Simulation summary

compound & symmetry & case & functional & remark & maximum spin magnetic moment on a single atom [μB] \\
\hline
SrFeO6I & P312 & (11-20) surface, 7.8 Å film & BLYP & not the ground state & 2.918 \\